Computed values

Within r2SCAN meta-GGA, FePd₇ (space group Fm3̄m) is found to have a modulus of rigidity (G) of 61.8 GPa, a modulus of elasticity of 167 GPa, a Poisson ratio (ν) of 0.35, a mass density of 11.3 g/cc, a bulk modulus B of 187 GPa and a universal elastic anisotropy (AU) of 0.72.